First-principles data

| crystal | symmetry | theory | result |
|---|---|---|---|
| Nb3C2As | P6_3/mmc | r2SCAN | unit cell volume 159.2 Å³; number of atoms in the cell 12; volume per atom 13.26 Å³ |
| TiTeSe | P3m1 | r²SCAN+D4 | unit cell volume (Z = 1) 75.36 Å³ |
| orthorhombic SrPbO3 | - | B3LYP | unit cell volume (20 atoms) 302.0 Å³ |
| SnHgSe2 | Cm | PET-OMat-S+D3(BJ) (machine-learned potential) | unit cell volume 213.6 Å³; number of atoms in the cell 8 |
| In2AlAs3 | P3m1 | PET-OMat-S (machine-learned potential) | unit cell volume (6 atoms) 165.0 Å³; volume per atom 27.50 Å³ |
| rutile-type ZrO2 | - | r2SCAN | unit cell volume 77.16 Å³; number of formula units Z 2 |
| Ta2NbV3Mn6 | Cmmm | HSE06 | unit cell volume 308.1 Å³; number of formula units Z 2 |
| YbFe2F6 | P4_2/mnm | r²SCAN+U | unit cell volume 247.0 Å³; number of formula units Z 2; volume per atom 13.72 Å³ |